With Boltzmann transport at a constant relaxation time (r2SCAN's bands fitted to HSE06's, with spin-orbit coupling), we obtain for Bi2Ni2ScLa (space group No. 115) (temperature: 300, bands: hse06, doping: 20) a Seebeck coefficient with 10²⁰ electrons per cm³ at 300 K from the bands alone of -199 μV/K, a conductivity mass with 10²⁰ electrons per cm³ at 300 K of 0.57 mₑ, a complexity factor with 10²⁰ electrons per cm³ at 300 K of 6.8, a peak power factor with electrons at 300 K for 10 fs of 20.9 μW/(cm K²), a peak power factor with electrons at 300 K for 10 fs along the best axis of 21.7 μW/(cm K²) and a ratio of the best axis's peak power factor with electrons at 300 K to the worst axis's at that doping of 1.1.